cubic TlAg3TiTe4 [#215]; r2SCAN+rVV10; V_zz(Tl): 0.00 ×10²¹ V/m²; V_zz(Ag): -2.91 ×10²¹ V/m²; EFG asymmetry parameter η at the Ag site: 0.00; V_zz(Ti): 0.00 ×10²¹ V/m²; V_zz(Te): -4.90 ×10²¹ V/m²; EFG asymmetry parameter η at the Te site: 0.00
tetragonal Tl2CdSnTe4 [#121]; r2SCAN+rVV10; V_zz(Tl): -4.20 ×10²¹ V/m²; EFG asymmetry parameter η at the Tl site: 0.32; V_zz(Cd): -1.92 ×10²¹ V/m²; EFG asymmetry parameter η at the Cd site: 0.00; V_zz(Sn): 0.33 ×10²¹ V/m²; EFG asymmetry parameter η at the Sn site: 0.00
trigonal GdSiI [#164]; r2SCAN+rVV10; V_zz(Gd): -4.04 ×10²¹ V/m²; EFG asymmetry parameter η at the Gd site: 0.00; modulus of the gadolinium nuclear quadrupole coupling e²Qq/h: 124 MHz; frequency of the uppermost Gd NQR line: 62.0 MHz; V_zz(Si): -3.49 ×10²¹ V/m²; EFG asymmetry parameter η at the Si site: 0.00
MgPd14Bi [P4/mmm]; DFT-r2SCAN; V_zz(Mg): -0.35 ×10²¹ V/m²; EFG asymmetry parameter η at the Mg site: 0.00; modulus of the magnesium nuclear quadrupole coupling e²Qq/h: 1.69 MHz; frequency of the uppermost Mg NQR line: 0.507 MHz; V_zz(Bi): -5.64 ×10²¹ V/m²; EFG asymmetry parameter η at the Bi site: 0.00
tetragonal Ti5B2P [#140]; DFT-r2SCAN; V_zz(B): 0.32 ×10²¹ V/m²; EFG asymmetry parameter η at the B site: 0.68; modulus of the boron nuclear quadrupole coupling e²Qq/h: 0.312 MHz; frequency of the uppermost B NQR line: 0.167 MHz; V_zz(P): 2.63 ×10²¹ V/m²; EFG asymmetry parameter η at the P site: 0.00
orthorhombic Ti2RhPd2 [#63]; DFT-r2SCAN; V_zz(Ti): 0.72 ×10²¹ V/m²; EFG asymmetry parameter η at the Ti site: 0.00; modulus of the titanium nuclear quadrupole coupling e²Qq/h: 4.31 MHz; frequency of the uppermost Ti NQR line: 0.923 MHz; V_zz(Rh): -6.06 ×10²¹ V/m²; EFG asymmetry parameter η at the Rh site: 0.00
FeSnF6 [P-1]; r2SCAN+U; V_zz(Fe): 20.4 ×10²¹ V/m²; EFG asymmetry parameter η at the Fe site: 0.05; V_zz(Sn): 2.29 ×10²¹ V/m²; EFG asymmetry parameter η at the Sn site: 0.87
orthorhombic AgMgTe2 [#38]; r2SCAN+rVV10; V_zz(Ag): -3.52 ×10²¹ V/m²; EFG asymmetry parameter η at the Ag site: 0.47; V_zz(Mg): 0.37 ×10²¹ V/m²; EFG asymmetry parameter η at the Mg site: 0.11; modulus of the magnesium nuclear quadrupole coupling e²Qq/h: 1.76 MHz; frequency of the uppermost Mg NQR line: 0.527 MHz
monoclinic Zr2Cr4Ge3C3 [#15]; DFT-r2SCAN; V_zz(Zr): -5.55 ×10²¹ V/m²; EFG asymmetry parameter η at the Zr site: 0.23; modulus of the zirconium nuclear quadrupole coupling e²Qq/h: 23.6 MHz; frequency of the uppermost Zr NQR line: 7.01 MHz
CuI3 [P-1]; r2SCAN+rVV10; V_zz(Cu): -8.08 ×10²¹ V/m²; EFG asymmetry parameter η at the Cu site: 0.19; modulus of the copper nuclear quadrupole coupling e²Qq/h: 43.0 MHz; frequency of the uppermost Cu NQR line: 21.6 MHz
orthorhombic Sc3AsS [#62]; DFT-r2SCAN; V_zz(As): 6.53 ×10²¹ V/m²; EFG asymmetry parameter η at the As site: 0.29; modulus of the arsenic nuclear quadrupole coupling e²Qq/h: 49.1 MHz; frequency of the uppermost As NQR line: 24.9 MHz; V_zz(S): 2.60 ×10²¹ V/m²; EFG asymmetry parameter η at the S site: 0.07
La2NiCu3 [Pmm2]; DFT-r2SCAN; V_zz(Ni): 4.27 ×10²¹ V/m²; EFG asymmetry parameter η at the Ni site: 0.28; modulus of the nickel nuclear quadrupole coupling e²Qq/h: 16.7 MHz; frequency of the uppermost Ni NQR line: 8.47 MHz
LaNi3Ga2 [P6/mmm]; DFT-r2SCAN; V_zz(La): 8.40 ×10²¹ V/m²; EFG asymmetry parameter η at the La site: 0.00; modulus of the lanthanum nuclear quadrupole coupling e²Qq/h: 41.9 MHz; frequency of the uppermost La NQR line: 8.97 MHz; V_zz(Ni): -1.07 ×10²¹ V/m²; EFG asymmetry parameter η at the Ni site: 0.23
trigonal Mg3Ag2Zn2P4 [#164]; DFT-r2SCAN; V_zz(Ag): 17.8 ×10²¹ V/m²; EFG asymmetry parameter η at the Ag site: 0.00; V_zz(Zn): -0.57 ×10²¹ V/m²; EFG asymmetry parameter η at the Zn site: 0.00; modulus of the zinc nuclear quadrupole coupling e²Qq/h: 1.68 MHz; frequency of the uppermost Zn NQR line: 0.503 MHz
tetragonal CuAg2Zn [#99]; DFT-r2SCAN; V_zz(Cu): 0.61 ×10²¹ V/m²; EFG asymmetry parameter η at the Cu site: 0.00; modulus of the copper nuclear quadrupole coupling e²Qq/h: 3.23 MHz; frequency of the uppermost Cu NQR line: 1.62 MHz; V_zz(Zn): 0.25 ×10²¹ V/m²; EFG asymmetry parameter η at the Zn site: 0.00
rhombohedral TlSmSe2 [#166]; r2SCAN+rVV10; V_zz(Tl): -5.39 ×10²¹ V/m²; EFG asymmetry parameter η at the Tl site: 0.00; V_zz(Se): 2.38 ×10²¹ V/m²; EFG asymmetry parameter η at the Se site: 0.00
triclinic K2NF7 [#2]; DFT-r2SCAN; V_zz(N): -13.5 ×10²¹ V/m²; EFG asymmetry parameter η at the N site: 0.01; modulus of the nitrogen nuclear quadrupole coupling e²Qq/h: 6.65 MHz; frequency of the uppermost N NQR line: 5.00 MHz
orthorhombic MoPt2 [#71]; DFT-r2SCAN; V_zz(Mo): 2.46 ×10²¹ V/m²; EFG asymmetry parameter η at the Mo site: 0.08; modulus of the molybdenum nuclear quadrupole coupling e²Qq/h: 1.31 MHz; frequency of the uppermost Mo NQR line: 0.392 MHz
ZnTa2O6 [Pbcn]; DFT-r2SCAN; V_zz(Zn): -3.46 ×10²¹ V/m²; EFG asymmetry parameter η at the Zn site: 0.53; modulus of the zinc nuclear quadrupole coupling e²Qq/h: 10.2 MHz; frequency of the uppermost Zn NQR line: 2.92 MHz
monoclinic Sr8MgGa2 [#12]; DFT-r2SCAN; V_zz(Ga): 5.62 ×10²¹ V/m²; modulus of the gallium nuclear quadrupole coupling e²Qq/h: 23.2 MHz; frequency of the uppermost Ga NQR line: 11.9 MHz
hexagonal CaAg6Al4 [#187]; DFT-r2SCAN; V_zz(Ca): -0.97 ×10²¹ V/m²; EFG asymmetry parameter η at the Ca site: 0.00; modulus of the calcium nuclear quadrupole coupling e²Qq/h: 0.954 MHz; frequency of the uppermost Ca NQR line: 0.204 MHz
monoclinic ZrNb4Mo [#12]; DFT-r2SCAN; V_zz(Zr): 2.63 ×10²¹ V/m²; EFG asymmetry parameter η at the Zr site: 0.27; modulus of the zirconium nuclear quadrupole coupling e²Qq/h: 11.2 MHz; frequency of the uppermost Zr NQR line: 3.31 MHz; V_zz(Mo): 4.78 ×10²¹ V/m²; EFG asymmetry parameter η at the Mo site: 0.42
monoclinic Na2NpGeTe4 [#10]; r2SCAN+rVV10; V_zz(Ge): 2.35 ×10²¹ V/m²; EFG asymmetry parameter η at the Ge site: 0.31; modulus of the germanium nuclear quadrupole coupling e²Qq/h: 11.1 MHz; frequency of the uppermost Ge NQR line: 1.84 MHz
tetragonal YPd6Au2 [#136]; DFT-r2SCAN; V_zz(Y): 1.28 ×10²¹ V/m²; EFG asymmetry parameter η at the Y site: 0.15